Calculations on La2Mg3Ge6 in Cmcm with r²SCAN yield an electrons per atom (filled shells, Ge 4p) of 3.1 and a band centre from the valence band top (filled shells, Ge 4p) of -2.50 eV.

Calculations on ScRh6Ge4 in P-6m2 with r²SCAN yield an electrons per atom (filled shells, Ge 4p) of 2.7 and a band centre from the Fermi level (filled shells, Ge 4p) of -4.13 eV.

With r²SCAN, we obtain for ZrIrSn in F-43m an electrons per atom (filled shells, Zr 4d) of 2.8, a band centre from the Fermi level (filled shells, Zr 4d) of -2.03 eV, an electrons per atom (filled shells, Ir 5d) of 8.1, a band centre from the Fermi level (filled shells, Ir 5d) of -2.56 eV, an electrons per atom (filled shells, Sn 5s) of 1.4 and a band centre from the Fermi level (filled shells, Sn 5s) of -7.54 eV.

With r²SCAN, we obtain for Th3Pt4Al4 in Immm an electrons per atom (filled shells, Th 6d) of 2.8, a band centre from the Fermi level (filled shells, Th 6d) of -2.99 eV, an electrons per atom (filled shells, Th 5f) of 0.6, a band centre from the Fermi level (filled shells, Th 5f) of -2.32 eV, an electrons per atom (filled shells, Pt 5d) of 8.9 and a band centre from the Fermi level (filled shells, Pt 5d) of -4.09 eV.

Calculations on YPd6Ga4 in P-6m2 with r²SCAN yield an electrons per atom (filled shells, Ga 4p) of 2.1 and a band centre from the Fermi level (filled shells, Ga 4p) of -3.53 eV.

With r²SCAN, we obtain for Sr7ZrN6 in Pbcn an electrons per atom (filled shells, Zr 4d) of 2.8, a band centre from the valence band top (filled shells, Zr 4d) of -2.31 eV, an electrons per atom (filled shells, N 2p) of 4.7 and a band centre from the valence band top (filled shells, N 2p) of -0.81 eV.

Calculations on NiAuSe2 in P63/mmc with r²SCAN yield an electrons per atom (filled shells, Ni 3d) of 8.6, a band centre from the Fermi level (filled shells, Ni 3d) of -2.61 eV, an electrons per atom (filled shells, Au 5d) of 9.6, a band centre from the Fermi level (filled shells, Au 5d) of -3.36 eV, an electrons per atom (filled shells, Se 4p) of 4.5 and a band centre from the Fermi level (filled shells, Se 4p) of -3.73 eV.

With r2SCAN+rVV10, we obtain for MgAl2Te4 in I-4 an electrons per atom (filled shells, Al 3p) of 1.8, an electrons per atom (filled shells, Te 5s) of 1.7, a band centre from the valence band top (filled shells, Te 5s) of -10.50 eV, an electrons per atom (filled shells, Te 5p) of 4.6 and a band centre from the valence band top (filled shells, Te 5p) of -1.84 eV.

Calculations on K8SnP4 in Fd-3m with r2SCAN+rVV10 yield an electrons per atom (filled shells, K 3p) of 6.0, a band centre from the valence band top (filled shells, K 3p) of -14.47 eV, an electrons per atom (filled shells, Sn 5s) of 1.3, a band centre from the valence band top (filled shells, Sn 5s) of -7.23 eV, an electrons per atom (filled shells, Sn 5p) of 2.4 and an electrons per atom (filled shells, P 3p) of 4.5.

With r2SCAN+rVV10, we obtain for YSc2Te in Cmcm an electrons per atom (filled shells, Te 5p) of 4.4 and a band centre from the Fermi level (filled shells, Te 5p) of -4.67 eV.

Calculations on Hg2AsP2Cl in C2/c with r²SCAN yield an electrons per atom (filled shells, Hg 5d) of 9.9, a band centre from the valence band top (filled shells, Hg 5d) of -6.63 eV, an electrons per atom (filled shells, As 4s) of 1.7, a band centre from the valence band top (filled shells, As 4s) of -11.35 eV, an electrons per atom (filled shells, As 4p) of 3.5 and an electrons per atom (filled shells, P 3p) of 3.6.

With r2SCAN+rVV10, we obtain for RaThSb2 in R-3m an electrons per atom (filled shells, Th 6d) of 2.5, an electrons per atom (filled shells, Th 5f) of 0.5, a band centre from the valence band top (filled shells, Th 5f) of -0.85 eV, an electrons per atom (filled shells, Sb 5s) of 1.6, a band centre from the valence band top (filled shells, Sb 5s) of -8.20 eV and an electrons per atom (filled shells, Sb 5p) of 4.2.

With r²SCAN, we obtain for Bi2OF4 in C2/c an electrons per atom (filled shells, F 2p) of 5.6 and a band centre from the valence band top (filled shells, F 2p) of -2.83 eV.

With r2SCAN+rVV10, we obtain for FeC4PH12Br4 in F-43m an electrons per atom (filled shells, Br 4p) of 5.5 and a band centre from the valence band top (filled shells, Br 4p) of -1.29 eV.

With r2SCAN+rVV10, we obtain for ZnS2O6F2 in P-3 an electrons per atom (filled shells, F 2p) of 5.4 and a band centre from the valence band top (filled shells, F 2p) of -4.86 eV.

With r²SCAN, we obtain for Mg3Co2In7 in C2/c an electrons per atom (filled shells, Co 3d) of 8.1, a band centre from the Fermi level (filled shells, Co 3d) of -1.60 eV, an electrons per atom (filled shells, In 5s) of 1.2, a band centre from the Fermi level (filled shells, In 5s) of -5.82 eV, an electrons per atom (filled shells, In 5p) of 2.4 and a band centre from the Fermi level (filled shells, In 5p) of -3.34 eV.